Computed values

Sn4GeC3 (Cm); r²SCAN; cell volume 306.7 Å³; number of formula units Z 2
WC-type vanadium nitride (P-6m2, #187); PBEsol; volume of the conventional unit cell 16.68 Å³; number of atoms in the cell 2
cubic NaBaMnRuO6 (F-43m, #216); r²SCAN; unit cell volume 460.0 Å³; number of formula units Z 4
cubic ordered CdTe0.75Se0.25 (P-43m, #215); r²SCAN; cell volume V 268.8 Å³; number of atoms in the cell 8
BO2N (Pmm2); PBE+D3(BJ); volume of the unit cell 35.38 Å³; number of atoms in the cell 4
tetragonal AcIr2In2 (P4/nmm, #129); r2SCAN+rVV10; unit cell volume (10 atoms) 226.3 Å³
VFeGaC (P63mc); r2SCAN+rVV10; volume of the unit cell 90.01 Å³; number of formula units Z 2
cubic LiTaOsGe (F-43m, #216); MS2; conventional cell volume 225.0 Å³; number of atoms in the cell 16; volume per atom 14.06 Å³